First-principles data

| Formula | Space group | Functional | Remark | Magnetic moment [μB/formula unit] |
|---|---|---|---|---|
| CaY7Cr8Te8O48 | P-1 | r2SCAN+U | the magnetic order is undecided | 11.00 |